DFT results

r²SCAN shifted to the HSE06 gap predicts that rhombohedral SrPbAc2O6 [R3, no. 146] has a refractive index perpendicular to the c axis at 589 nm of 2.09 and a refractive index for 589 nm light polarised parallel to the c-axis of 2.05.

r²SCAN gives tetragonal Zr8ZnC4 [I4/m, no. 87] an unscreened free-electron (Drude) plasma energy of 2.50 eV, a smallest principal value of unscreened ħω_p of 2.14 eV, a lowest plasmon frequency of 16.46 eV, a total solar absorptance of an opaque surface of 49 %, a T_lum (film thickness 10 nm) of 36 % and a width of the energy range where the principal components of Re ε differ in sign of 0.00 eV.

r²SCAN+rVV10 predicts that triclinic C10H14Cl6N4Sn [P-1, no. 2] has a distance to the convex hull of 147 meV per atom, a cohesive energy of the solid of 4.41 eV atom⁻¹, a density of 2.01 g/cc and a formation energy per atom including spin-orbit coupling of -0.404 eV atom⁻¹.

r²SCAN predicts that hexagonal MoRu3 [P-6m2, no. 187] has an enthalpy of formation of 0.06 eV atom⁻¹.